Np<sub>2</sub>RhKS<sub>4</sub> (Cmcm, #63) was studied in DFT (r2SCAN), where its occupied Np 5f band center relative to the Fermi level equals -0.94 eV, its S 3p orbital occupancy per atom equals 4.5 and its occupied S 3p band center relative to the Fermi level equals -3.87 eV.
NpSe<sub>2</sub>O<sub>6</sub> (P2<sub>1</sub>/c, #14) was studied in DFT (r2SCAN), where its bulk elastic modulus equals 48 GPa.
In<sub>5</sub>Rh<sub>2</sub>La (Immm, #71) was studied in DFT (r2SCAN), where its unscreened intraband plasma energy equals 4.26 eV, its minimum principal-axis bare plasma energy ħω_p,min equals 3.54 eV, its lowest plasmon energy equals 12.07 eV, its −ε<sub>1</sub>/ε<sub>2</sub> at 633 nm equals 0.22, its solar absorptivity of the opaque material equals 41 % and its luminous transmittance of a 10 nm thick film equals 29 %.
The (31-1) facet of Hf<sub>3</sub>Ba<sub>2</sub>O<sub>8</sub> (C2/m, #12) (O termination above O and Hf, from the bulk band edges) was studied in DFT (r2SCAN), where its conduction band minimum below the vacuum level equals 1.48 eV.
Within HSEsol, Pt<sub>3</sub>NiRu<sub>4</sub>P<sub>4</sub> (P-43m, #215) (remark: doubtful) is found to have a density of states N(E) averaged over approximately E<sub>F</sub> ± 0.4 eV of 0.355 states/eV per atom.
Within DFT (r2SCAN), NiV<sub>4</sub>Ba<sub>5</sub>O<sub>15</sub> (Cmmm, #65) is found to have a maximum local spin moment of 1.700 Bohr magnetons.
SnTi<sub>2</sub>CaO<sub>6</sub> (Amm2, #38) was studied in DFT (r2SCAN), where its largest squared electromechanical coupling factor for thickness-shear vibration equals 18.2 %, its maximum effective transverse piezoelectric coefficient e<sub>31</sub>,f equals 0.73 C/m2 and its maximum energy harvesting figure of merit equals 3.3 GPa.
Within DFT (r2SCAN), Ga<sub>6</sub>Fe<sub>6</sub>Zr (Immm, #71) is found to have a Ga 4p orbital occupancy per atom of 2.4 and an occupied Ga 4p band center relative to the Fermi level of -3.60 eV.